Simulation summary

Q: What does r2SCAN meta-GGA give for non-crystalline W0.52Ta0.26Si0.15P0.07 (remark: a learned potential made the glass; this method failed its lab check)?
A: The sum of electronic and vibrational thermal conductivities at 300 K is 4.60 W/(m K), the κ_e at 300 K is 4.09 W/(m K) and the phononic thermal conductivity k_ph at 300 K is 0.51 W/(m K).